Calculated properties

Q: What does r2SCAN give for hexagonal SiTi5 (P-62m, hexagonal)?
A: The volume-normalized absorption cross section of a small nanosphere in water (400–700 nm) is 12 μm²/μm³ and the volume-normalized absorption cross section of a small nanosphere in water (700–1350 nm) is 4.0 μm²/μm³.

Task: estimate the r2SCAN+rVV10 with HSE06 band edges result for substitutional In on the Cd site (In_Cd) in monoclinic ordered Cd0.5Zn0.5Te (Cm, monoclinic) (site 2a at 0 0 0, in the growth that favours it most) (remark: further charges may be stable).
Answer: formation energy at the VBM for charge state +1 -0.69 eV and formation energy at the VBM for charge state -1 2.51 eV

Task: estimate the HSE06 result for monoclinic C7H9Cl2GaN (C2/m, monoclinic).
Answer: computed band gap 4.19 eV

Task: estimate the r2SCAN result for PbZrO3 (Pba2).
Answer: formation energy from the elements -2.71 eV/atom

Q: What does r2SCAN give for Sr2AuP (Fm-3m)?
A: The mh* (harmonic average over directions) is 0.187 m₀.

Q: What does r2SCAN give for tetragonal BaCuIn3 (I4mm, tetragonal)?
A: The ⟨V_Bader⟩(Ba) is 27.9 Å³, the ⟨V_Bader⟩(Cu) is 20.3 Å³ and the ⟨V_Bader⟩(In) is 27.9 Å³.

Q: What does r2SCAN give for the (111) surface of AgIr2S4 (Fd-3m)?
A: The surface energy σ is 1.02 J m⁻².

Task: estimate the r2SCAN+U result for monoclinic F6Sr2V (P21/c, monoclinic).
Answer: average net Bader charge per Sr atom 1.72 e, average net Bader charge per V atom 1.57 e and average net Bader charge per F atom -0.84 e

Task: estimate the HSE06 with spin–orbit coupling result for hole carriers in orthorhombic Au2Cs2S4Sn (Fddd, orthorhombic).
Answer: 300 K Seebeck coefficient when doped to 1e+18 carriers per cubic centimeter 648 μV/K, 300 K Seebeck coefficient when doped to 1e+19 carriers per cubic centimeter 450 μV/K, 300 K Seebeck coefficient when doped to 1e+20 carriers per cubic centimeter 259 μV/K and 300 K Seebeck coefficient when doped to 1e+21 carriers per cubic centimeter 100 μV/K

Task: estimate the r2SCAN with HSE06 band edges result for substitutional B on the Si site (B_Si) in orthorhombic MgSiSr (Pnma, orthorhombic) (in the growth that favours it most).
Answer: formation energy with the Fermi level at midgap 2.12 eV

Task: estimate the r2SCAN+rVV10 result for Rb3InTh2Te6 (C2/m).
Answer: E_above_hull 37 meV atom⁻¹, energy of cohesion 4.01 eV/atom, density ρ 5.53 g/cm3 and formation energy E_f calculated with spin–orbit coupling (SOC) -1.271 eV/atom

Q: What does r2SCAN give for orthorhombic F5MgRbTl2 (Immm, orthorhombic)?
A: The energy separation ΔE to the next valence band is 0.01 eV.

Q: What does GW (G₀W₀@PBE) give for SnGe3Se3Te (Pm)?
A: The computed minimum direct band gap is 0.979 eV.

Q: What does r2SCAN+U give for tetragonal Ba3O5V (I4/mcm, tetragonal)?
A: The E_above_hull is 0.0 meV atom⁻¹ and the density ρ is 5.74 g/cm3.

Task: estimate the r2SCAN+U result for rhombohedral CrMoO6V2 (R3, rhombohedral) (at 300 K).
Answer: phonon frequency below which 50% of the heat is carried for a grain size of 100 nm 120 1/cm and phonon frequency below which 90% of the heat is carried for a grain size of 100 nm 253 1/cm

Task: estimate the r2SCAN result for Ru6ZnAl5 (Immm) (remark: metallic, and in good metals electrons carry most of the heat).
Answer: B/G ratio 1.94, longitudinal speed of sound 6.63 km/s, transverse elastic wave velocity vt 3.66 km/s, average speed of sound 4.08 km/s, Debye temperature 513 K and minimum lattice thermal conductivity 1.4 W/(m K)

Q: What does r2SCAN give for orthorhombic B2CrFe (Pmc21, orthorhombic)?
A: The free-carrier plasma frequency is 2.94 eV, the rms band velocity at the Fermi level is 2.58 ×10⁵ m/s, the resistivity–mean free path product (ρλ) is 16.0 ×10⁻¹⁶ Ω m², the smallest principal plasma frequency is 2.59 eV, the maximum Drude plasma frequency is 3.11 eV and the product of bulk resistivity and mean free path (ρ0λ) along the optimal axis is 13.9 ×10⁻¹⁶ Ω m².

Task: estimate the r2SCAN result for tetragonal AgCo2La5 (I4/mcm, tetragonal).
Answer: Fermi-level density of states 0.69 per eV per atom

Task: estimate the r2SCAN+U result for hexagonal AmCeCl6 (P-6, hexagonal).
Answer: formation energy from the elements -2.51 eV/atom

Task: estimate the HSE06 result for a defect pair of substitutional Mg on the Hf site and substitutional Sc on the Hf site (Mg_Hf–Sc_Hf) in ordered Hf0.5Zr0.5O2 (Pc, monoclinic) (an ordered alloy) (remark: the host may rearrange around Mg_Hf–Sc_Hf(+2); the host may rearrange around Mg_Hf(+1); a lower state of Mg_Hf(+1) may be missing; the host may rearrange around Sc_Hf(+1)).
Answer: complex binding energy for Mg_Hf (q = +1) + Sc_Hf (q = +1) -> (Mg_Hf-Sc_Hf) (q = +2) (energy cost of separating the pair) 1.15 eV

Q: What does r2SCAN give for orthorhombic Li6Nb2O11Sr3 (Pmma, orthorhombic)?
A: The phonon free energy Fph(50 K) is 66 meV atom⁻¹, the phonon free energy Fph(100 K) is 64 meV atom⁻¹, the phonon free energy Fph(200 K) is 56 meV atom⁻¹, the phonon free energy Fph(298 K) is 41 meV atom⁻¹, the phonon free energy Fph(600 K) is -43 meV atom⁻¹ and the phonon free energy Fph(1000 K) is -210 meV atom⁻¹.

Task: estimate the PBEsol result for BaPtBiO6 (P-31c).
Answer: energy relative to the P312 ordering -0.873 meV atom⁻¹

Q: What does PBEsol give for B20 ruthenium monosilicide?
A: The minimum optical phonon frequency ω_min at the Γ point (imaginary modes negative) is 163.5 1/cm.

Task: estimate the r2SCAN+rVV10 with HSE06 band edges result for P6322 Ni3N(0001) on Pm-3m ScF3(110) (remark: this method failed a lab check: a barrier's change between two metals on one substrate).
Answer: ΦBn 2.78 eV and ΦBp 6.01 eV